Computed values

formula, symmetry, system, method, change of the net moment by a vacancy [μB]
Na2TiGeO5, P4/nmm, neutral O vacancy, DFT (r2SCAN), 0.00
CdZnSi2As4, I-4, neutral silicon-site vacancy (VSi), DFT (r2SCAN), 0.00